| Compound | Symmetry | Functional | Result |
|---|---|---|---|
| PtCu2 | C2/m | SevenNet-0 (machine-learned potential) | volume of the conventional unit cell (12 atoms) 158.4 Å³ |
| MgRhCuSn | F-43m | r²SCAN | cell volume (16 atoms) 251.1 Å³; volume per atom 15.69 Å³ |
| CoMnTe | Cmcm | r2SCAN+rVV10 | cell volume V 228.2 Å³; number of atoms in the cell 12; volume per atom 19.02 Å³ |
| ScAlTe3 | R-3 | SevenNet-l3i5 (machine-learned potential) | conventional cell volume (hexagonal axes, 30 atoms) 859.9 Å³ |
| Ca3Cd | Cmcm | PBEsol | volume of the unit cell 553.3 Å³; number of atoms in the cell 16 |
| ordered CuS0.5Se0.5 | P3m1 | rev-vdW-DF2 | cell volume 221.0 Å³; number of atoms in the cell 12 |
| CaBeMn3O8 | R-3m | HSE06 | unit cell volume (hexagonal axes) 396.6 Å³; number of formula units Z 3 |
| RbCdIrCl6 | P312 | MACE-MPA-0+D3(BJ) (machine-learned potential) | unit-cell volume (Z = 1) 265.8 Å³ |
| Rb2RhF6 | P-3m1 | r²SCAN | unit cell volume 144.6 Å³; number of formula units Z 1; volume per atom 16.07 Å³ |
| Hf3Ge2 | P4/mbm | HSEsol | unit cell volume (Z = 2) 183.9 Å³ |
| CdSnO2 | P4/nmm | optB88-vdW | unit cell volume 139.8 Å³; number of atoms in the cell 8 |
| MgPt6Ga | P4/mmm | HSE06 | volume of the conventional unit cell 119.3 Å³; number of formula units Z 1 |